Computed values

According to DFT (r2SCAN), cubic Zr₃Pd (#223) has a conventional cell volume (8 atoms) of 163.9 Å³.
At the DFT (r2SCAN) level, Fe2Pd3Ag (P4/mmm) shows a conventional cell volume of 87.04 Å³ and a number of formula units Z of 1.
At the DFT (PBEsol) level, trigonal Cd₂MgS₂Te (#156) shows a conventional cell volume (6 atoms) of 162.5 Å³.
According to rVV10, tetragonal Pb₂SnGeF₈ (#99) has a conventional cell volume of 189.2 Å³ and a number of formula units Z of 1.
At the PET-OMat-S (machine-learned potential) level, trigonal YCuZnP₂ (#156) shows a conventional cell volume of 89.35 Å³, a number of formula units Z of 1 and a volume per atom of 17.87 Å³.
According to r2SCAN+rVV10, Ba4InSb4 (P42/nmc) has a conventional cell volume (Z = 2) of 735.7 Å³ and a volume per atom of 40.87 Å³.
At the rev-vdW-DF2 level, rhombohedral Sr₂AuAl (#160) shows a conventional cell volume (hexagonal axes, Z = 3) of 415.3 Å³.
At the PET-OMat-S (machine-learned potential) level, tetragonal Ca₃PbSe₄ (#123) shows a conventional cell volume (Z = 1) of 220.4 Å³.